First-principles data

r²SCAN gives Na2PbGeTeSe3 in Cm a cell volume per atom of 27 Å³ per atom.

rev-vdW-DF2 predicts that ZrSn2S4Se2 in Cm, no. 8 has a cell volume per atom of 24 Å³ per atom.

r2SCAN+rVV10 gives C14H8Br2S2 in C2/c a cell volume per atom of 12 Å³ per atom.

r2SCAN+U+rVV10 predicts that CoMn2O6 in C2/m has a cell volume per atom of 10 Å³ per atom.